Computed values

Q: What does HSE06 hybrid DFT give for C54-titanium disilicide (uniaxial [100] strain of +2.4%, laterally clamped)?
A: The lowest zone-center optical phonon frequency (negative if imaginary) is 179.1 cm⁻¹.

Task: estimate the PET-MAD-S 1.6 (machine-learned potential) result for Pd2Pt6Zr (#44).
Answer: lowest zone-center optical phonon frequency (negative if imaginary) 87.07 cm⁻¹

Q: What does HSE06 hybrid DFT give for Na2CaHfTe4 (P2/m) (-2.4% biaxial strain in the (001) plane)?
A: The lowest zone-center optical phonon frequency (negative if imaginary) is 49.92 cm⁻¹.

Task: estimate the HSE06 hybrid DFT result for NaFe2IO6 (R3).
Answer: lowest zone-center optical phonon frequency (negative if imaginary) 106.7 cm⁻¹

Task: estimate the DFT (PBEsol) result for Ca4BiSe2I (#139) (at the lattice parameters of Ca4BiTe2I).
Answer: lowest zone-center optical phonon frequency (negative if imaginary) 31.24 cm⁻¹

Q: What does PET-OMat-S (machine-learned potential) give for TaNbCN (#166)?
A: The lowest zone-center optical phonon frequency (negative if imaginary) is 71.37 cm⁻¹.

Q: What does r2SCAN meta-GGA give for titania (#33)?
A: The lowest zone-center optical phonon frequency (negative if imaginary) is 15.27 cm⁻¹, the ⟨ε∞⟩ is 2.985 and the directionally averaged long-wavelength refractive index is 1.728.
In the lab, TiO2 (phase not stated) shows a refractive index of 2.6 (at 1060 nm, 298 K). In the lab, TiO2 (rutile, P42/mnm) shows an electronic permittivity of 7.3 (square of refractive index).

Task: estimate the HSE06 hybrid DFT result for Y3PBi2 (P-3m1).
Answer: lowest zone-center optical phonon frequency (negative if imaginary) 72.30 cm⁻¹